First-principles data

orthorhombic MnCrO$_4$ (manganese(II) chromate) in Cmcm | r2SCAN+U | unit cell volume: 303.8 Å³ | number of formula units Z: 4
rhombohedral CH$_6$F$_6$N$_3$Sb in R-3m | HSE06+D3 | unit cell volume (hexagonal axes, Z = 6): 1053 Å³
TaSeCl in Pmn21 | vdW-DF-cx | volume of the unit cell (12 atoms): 258.7 Å³ | volume per atom: 21.56 Å³
Mg3IrAl5 in P-62m | DFT (r2SCAN) | unit-cell volume: 155.1 Å³ | number of formula units Z: 1